BaSn₂P₂ (R-3m) was studied in r2SCAN+rVV10, where its unit cell volume (hexagonal axes, Z = 3) equals 411.3 Å³. Within SevenNet-0 (machine-learned potential), Ag₂MnSnS₄ (I-42m) is found to have a volume of the conventional unit cell (Z = 2) of 385.6 Å³ and a volume per atom of 24.10 Å³. Within DFT (PBEsol), CsAuSe2O8 (P-1) is found to have a cell volume V of 214.2 Å³ and a number of atoms in the cell of 12. Within DFT (PBE), TiFeCo2 (Fm-3m) is found to have a cell volume V (16 atoms) of 198.0 Å³. Within r2SCAN+U, Rb16PbTi15O40 (Cm) is found to have a unit cell volume of 2435 Å³ and a number of formula units Z of 2. Ba2Rh2Zn (R-3m) was studied in DFT (PBEsol), where its unit cell volume (hexagonal axes) equals 478.5 Å³ and its number of atoms in the cell equals 15. face-centered cubic Ni was studied in AM05, where its unit cell volume (4 atoms) equals 41.30 Å³. Within PET-OMat-S (machine-learned potential), Ta2NbC3 (P-3m1) is found to have a unit-cell volume (6 atoms) of 67.80 Å³. Na₃SH (Pm-3m) was studied in PET-OMat-S (machine-learned potential), where its conventional cell volume equals 86.97 Å³ and its number of atoms in the cell equals 5. Within PBE+D3(BJ), Re₄S₃Se₅ (P3m1) is found to have a volume of the conventional unit cell of 216.2 Å³ and a number of formula units Z of 1. Within hybrid DFT (HSE06), La2RhPdB2N2 (P-4m2) is found to have a volume of the unit cell of 112.5 Å³ and a number of formula units Z of 1. Zn₂P₂S₆ (C2/m) was studied in r2SCANh, where its cell volume (Z = 2) equals 415.0 Å³.